According to r2SCAN with HSE06 band edges, a substitutional Cl impurity at the O site in Mg2OSe (space group Pmmn) (at the allowed chemical potentials that minimize its formation energy) has a defect formation energy at mid-gap of 1.12 eV.
According to r2SCAN+rVV10 with HSE06 band edges, Ta vacancy in Ta2Sb2S7 (space group Imm2) (site 2a at 0 0 0, in the growth that favours it most) (remark: further charges may be stable) has a defect formation energy at mid-gap of 1.33 eV.
At the r2SCAN with HSE06 band edges level, a Pb vacancy defect in PbTi3O7 (space group P2_1/m) (at the allowed chemical potentials that minimize its formation energy) shows a defect formation energy at mid-gap of 0.85 eV.
At the r2SCAN with HSE06 band edges level, a substitutional Al impurity at the Zn site in ordered Mg0.2Zn0.8S (space group P3m1) (Wyckoff position 1b at (1/3, 2/3, 0.7), growth conditions that minimize the defect formation energy) shows a defect formation energy at mid-gap of -0.31 eV.
According to r2SCAN with HSE06 band edges, Al on Mg's site in MgZn3O4 (space group Cm) (in the growth that favours it most) has a defect formation energy at mid-gap of -1.08 eV.
According to r2SCAN with HSE06 band edges, an O vacancy defect in Pb2O3 (space group P2_1/c) (defect on 4e at 0.37, 0.13, 0.76, at the chemical potentials of the phases the host would decompose to) (remark: further charges may be stable) has a defect formation energy at mid-gap of 1.20 eV.
According to r2SCAN with HSE06 band edges, a substitutional O impurity at the P site in zinc-blende GaP (space group F-43m) (at the allowed chemical potentials that minimize its formation energy) has a defect formation energy at mid-gap of 2.27 eV.
At the r2SCAN with HSE06 band edges level, a substitutional Fe impurity at the In site in YIn3S6 (space group P2_1/m) (at (0.98, 0.25, 0.7), Wyckoff 2e, for the growth condition that minimizes the defect's E_f) (remark: further charges may be stable) shows a defect formation energy at mid-gap of 0.59 eV.
According to r2SCAN with HSE06 band edges, Zn on Cd's site in Cd2ZnS3 (space group Imm2) (in the growth that favours it most) has a defect formation energy at mid-gap of 0.05 eV.
At the r2SCAN with HSE06 band edges level, an O vacancy defect in TeO3 (space group R-3c) (host decomposition products as atomic reservoirs) shows a defect formation energy at mid-gap of 1.02 eV.
According to r2SCAN with HSE06 band edges, an O vacancy defect in K3(SeO4)F (space group I4/mcm) (at the allowed chemical potentials that minimize its formation energy) (remark: further charges may be stable) has a defect formation energy at mid-gap of 0.25 eV.
According to r2SCAN+rVV10 with HSE06 band edges, a Sb self-interstitial in tetradymite-type Sb2Te2Se (at the allowed chemical potentials that minimize its formation energy) (remark: further charges may be stable) has a defect formation energy at mid-gap of 1.52 eV.
According to r2SCAN with HSE06 band edges, a S vacancy defect in Cu2AlBS4 (space group I-4) (at the allowed chemical potentials that minimize its formation energy) has a defect formation energy at mid-gap of 2.61 eV.
According to r2SCAN+rVV10 with HSE06 band edges, H at an interstitial site in HgCdTeSe (space group R3m) (at the allowed chemical potentials that minimize its formation energy) has a defect formation energy at mid-gap of 1.21 eV.
According to r2SCAN+rVV10 with HSE06 band edges, a B vacancy defect in h-BN (space group P6_3/mmc) (at the allowed chemical potentials that minimize its formation energy) (remark: The perfect crystal gains by a distortion that a defect or a carrier set off in another calculation, so it is probably unstable at 0 K, and these numbers are for the undistorted form) has a defect formation energy at mid-gap of 7.51 eV.
According to r2SCAN with HSE06 band edges, an Y vacancy defect in Y3ScO6 (space group Cmc2_1) (8b position, fractional coordinates 0.2, 0.39, 0.05, optimal growth conditions for forming the defect) has a defect formation energy at mid-gap of 2.02 eV.